PET-MAD, in a cluster expansion on structures that the potential relaxed and DFT didn't predicts that KSrAu2Sb2 (P-3m1) (pair: K Sr) has an order–disorder transition temperature from an MLIP-based cluster expansion of 829 K, an onset temperature of the fully disordered phase (ML-potential cluster expansion) of 846 K, a proportion of antisites at 1000 K predicted by a cluster expansion of machine learning interatomic potential energies of 50 % and an energy of ordering from the cluster expansion of a machine-learned force field of 16 meV per atom.